Computed values

Q: What does SOGGA give for Ga6InAs6Sb (space group #160)?
A: The unit cell volume (hexagonal axes, 42 atoms) is 1009 Å³.

Q: What does r2SCAN+U give for Mn11Cu7O24 (space group #1)?
A: The unit cell volume (42 atoms) is 437.6 Å³.

Task: estimate the MACE-MPA-0 (machine-learned potential) result for SnGe2SiO8 (space group P2/m).
Answer: unit cell volume (12 atoms) 119.9 Å³ and volume per atom 9.990 Å³

Task: estimate the r2SCAN result for Al4Ga3Ca (space group #123).
Answer: unit cell volume (8 atoms) 155.8 Å³